Computed values

LaYSi3 (space group Cmcm)
functional: DFT (r2SCAN)
absorption of a small sphere in water (400 to 700 nm): 18 μm²/μm³
absorption of a small sphere in water (700 to 1350 nm): 4.9 μm²/μm³

Sr8Rh5 (space group Pm-3m)
functional: DFT (r2SCAN)
absorption of a small sphere in water (400 to 700 nm): 28 μm²/μm³
absorption of a small sphere in water (700 to 1350 nm): 6.6 μm²/μm³

LiHf2Al9 (space group P4/mmm)
functional: DFT (r2SCAN)
absorption of a small sphere in water (400 to 700 nm): 10 μm²/μm³
absorption of a small sphere in water (700 to 1350 nm): 4.2 μm²/μm³

ZrRhZnAl (space group F-43m)
functional: DFT (r2SCAN)
absorption of a small sphere in water (400 to 700 nm): 11 μm²/μm³
absorption of a small sphere in water (700 to 1350 nm): 2.3 μm²/μm³

Y2Mg6Zr (space group P6/mmm)
functional: DFT (r2SCAN)
absorption of a small sphere in water (400 to 700 nm): 25 μm²/μm³
absorption of a small sphere in water (700 to 1350 nm): 5.2 μm²/μm³

Mg8IrAg2 (space group Immm)
functional: DFT (r2SCAN)
absorption of a small sphere in water (400 to 700 nm): 17 μm²/μm³
absorption of a small sphere in water (700 to 1350 nm): 4.1 μm²/μm³

LaMgCu (space group C2/m)
functional: DFT (r2SCAN)
absorption of a small sphere in water (400 to 700 nm): 24 μm²/μm³
absorption of a small sphere in water (700 to 1350 nm): 5.7 μm²/μm³

Ce2MnN3 (space group Immm)
functional: DFT (r2SCAN)
absorption of a small sphere in water (400 to 700 nm): 12 μm²/μm³
absorption of a small sphere in water (700 to 1350 nm): 4.6 μm²/μm³

ZrIr (space group Cmcm)
functional: DFT (r2SCAN)
absorption of a small sphere in water (400 to 700 nm): 12 μm²/μm³
absorption of a small sphere in water (700 to 1350 nm): 4.8 μm²/μm³

Nb4AuC2Se (space group P-6m2)
functional: DFT (r2SCAN)
absorption of a small sphere in water (400 to 700 nm): 14 μm²/μm³
absorption of a small sphere in water (700 to 1350 nm): 4.3 μm²/μm³

Pt2AsO6 (space group P4_2/mnm)
functional: DFT (r2SCAN)
absorption of a small sphere in water (400 to 700 nm): 16 μm²/μm³
absorption of a small sphere in water (700 to 1350 nm): 9.4 μm²/μm³